Computed values

At the r2SCAN meta-GGA level, trigonal cesium nitrate shows a mean vibrational wavenumber of the Cs sublattice of 58 cm^-1, a mean vibrational wavenumber of the N sublattice of 931 cm^-1 and a mean vibrational wavenumber of the O sublattice of 444 cm^-1.

At the r²SCAN+rVV10 level, MnOSe [Pnma, #62] shows a mean vibrational wavenumber of the Mn sublattice of 260 cm^-1, a mean vibrational wavenumber of the O sublattice of 419 cm^-1 and a mean vibrational wavenumber of the Se sublattice of 161 cm^-1.

At the r2SCAN meta-GGA level, CuGaCr4S8 [F-43m] shows a mean vibrational wavenumber of the Cu sublattice of 129 cm^-1, a mean vibrational wavenumber of the Ga sublattice of 182 cm^-1, a mean vibrational wavenumber of the Cr sublattice of 237 cm^-1 and a mean vibrational wavenumber of the S sublattice of 282 cm^-1.

At the r2SCAN meta-GGA level, monoclinic gadolinium oxide shows a mean vibrational wavenumber of the Gd sublattice of 139 cm^-1 and a mean vibrational wavenumber of the O sublattice of 377 cm^-1.